Hf3Ru2Pd (P4/mmm) | r²SCAN+rVV10 | cell volume (Z = 1) 102.7 Å³ | volume per atom 17.12 Å³